{"compound": "tetragonal Ba4BiClTe2", "space_group": "I4/mmm, no. 139", "method": "r2SCAN + spin-orbit coupling", "r2SCAN band gap with spin-orbit coupling [eV]": 0.32}
{"compound": "monoclinic AgAl5Se8", "space_group": "C2, no. 5", "method": "r2SCAN + spin-orbit coupling", "r2SCAN band gap with spin-orbit coupling [eV]": 1.72}
{"compound": "Bi4V2O11", "space_group": "P21/c", "method": "r2SCAN + spin-orbit coupling", "r2SCAN band gap with spin-orbit coupling [eV]": 2.61}
{"compound": "orthorhombic C2KRb", "space_group": "Pnma, no. 62", "method": "r2SCAN + spin-orbit coupling", "r2SCAN band gap with spin-orbit coupling [eV]": 4.12}
{"compound": "trigonal BiSeSn", "space_group": "P3m1, no. 156", "method": "r2SCAN + spin-orbit coupling", "r2SCAN band gap with spin-orbit coupling [eV]": 0.00}
{"compound": "Fr3RbTe2O8", "space_group": "P-3m1", "method": "r2SCAN + spin-orbit coupling", "r2SCAN band gap with spin-orbit coupling [eV]": 3.55}
{"compound": "trigonal HfMo2O8", "space_group": "P-31c, no. 163", "method": "r2SCAN + spin-orbit coupling", "r2SCAN band gap with spin-orbit coupling [eV]": 3.58}
{"compound": "cubic Ca6HNSn2", "space_group": "Fm-3m, no. 225", "method": "r2SCAN + spin-orbit coupling", "r2SCAN band gap with spin-orbit coupling [eV]": 0.63}